NiO in Fm-3m, no. 225 by DFT-PBE (remark: not the ground state) -> magnetic moment per formula unit 1.78 μB
Cu2Mn3O8 in C2/m by DFT-r2SCAN -> magnetic moment 7.00 μB per formula unit
BaSrCu4O4 in I-4m2 by DFT-r2SCAN -> magnetic moment 0.00 μB/formula unit
Np₂NiIr₃ in R-3m, no. 166 by DFT-r2SCAN -> magnetic moment 7.33 μB/formula unit
Sr₃MgP in Pm-3m, no. 221 by r2SCAN+rVV10 -> net magnetic moment 0.00 μB/formula unit
LuInGa₂O₆ in Cm, no. 8 by DFT-r2SCAN -> magnetic moment per formula unit 0.00 μB
MgV₂H₇ in I4/mmm, no. 139 by DFT-r2SCAN -> magnetic moment 0.00 μB/formula unit
Nb₂ReAu₂ in I4/mmm, no. 139 by DFT-PBEsol -> magnetic moment 0.00 μB/formula unit
CsHgBi in P2₁/m, no. 11 by DFT-r2SCAN -> magnetic moment 0.00 μB per formula unit
YFeSi in P-62m, no. 189 by DFT-r2SCAN -> total spin moment 0.00 μB per formula unit
K2PtCl6-type Rb₂HfCl₆ by r2SCAN+rVV10 -> net magnetic moment 0.00 μB/formula unit
NaPb2BiTeSe3 in Pmmm by r2SCAN+rVV10 -> total magnetic moment per formula unit 0.00 Bohr magnetons
NbO₂F in Im-3, no. 204 by DFT-r2SCAN -> total magnetic moment per formula unit 0.00 μB
RuRhCo₃ in Cm, no. 8 by DFT-r2SCAN (remark: another spin order may be lower) -> total magnetic moment per formula unit 7.88 Bohr magnetons
Cs2MgFeO4 in I-4 by r2SCAN+U -> total spin moment 0.00 μB/formula unit
Heusler HfCo₂Sn by PBEsol+SOC -> total spin moment 2.01 μB/formula unit